{"compound": "Gd3O7U", "space_group": "#2", "method": "HSE06", "computed least direct gap [eV]": 3.49}
{"compound": "BiO12P3Pb3", "space_group": "#9", "system": "r2SCAN-optimized structure", "method": "r2SCANh", "computed least direct gap [eV]": 5.05}
{"compound": "C12H16F6N2O4V2", "space_group": "#2", "method": "HSE06", "computed least direct gap [eV]": 2.96}
{"compound": "PuRb3S6U2", "space_group": "#12", "method": "HSE06", "computed least direct gap [eV]": 0.59}
{"compound": "Au3Bi2Cs2Rb", "space_group": "#166", "method": "HSE06", "computed least direct gap [eV]": 1.85, "computed band gap with spin-orbit coupling [eV]": 1.31, "computed least direct gap with spin-orbit coupling [eV]": 1.80}
{"compound": "Bi2SrTe4", "space_group": "#166", "method": "HSE06", "computed least direct gap [eV]": 1.00}
{"compound": "Ag5Te4Y", "space_group": "#71", "method": "HSE06", "computed least direct gap [eV]": 0.73, "computed band gap with spin-orbit coupling [eV]": 0.62, "computed least direct gap with spin-orbit coupling [eV]": 0.62}
{"compound": "TlLaBr4", "space_group": "C2/c", "method": "HSE06", "computed least direct gap [eV]": 4.72, "computed band gap with spin-orbit coupling [eV]": 4.59, "computed least direct gap with spin-orbit coupling [eV]": 4.64}